First-principles data

| Formula | Symmetry | Theory | VB1–VB2 splitting in the spin channel of the VBM [eV] |
|---|---|---|---|
| Gd2UO6 | Immm | r²SCAN | 0.50 |
| Cs2KMoCl6 | Fm-3m | r²SCAN+U+rVV10 | 0.06 |
| SrReCl6 | R-3 | r²SCAN+rVV10 | 0.06 |
| SrGa2NpBr8 | P2/m | r²SCAN+rVV10 | 0.09 |